First-principles data

Crystal  Space group  Functional  Result
tetragonal NaTi₂CAs  P4mm  PBEsol  unit cell volume 95.17 Å³; number of atoms in the cell 5; volume per atom 19.03 Å³
trigonal YScO₃  P3m1  SevenNet-l3i5 (machine-learned potential)  unit cell volume 63.39 Å³; number of atoms in the cell 5
LiSeO3F  P1  r²SCAN  unit cell volume (6 atoms) 106.5 Å³
SrCa2Cu3O6  C2/m  PBEsol  unit cell volume 287.6 Å³; number of atoms in the cell 24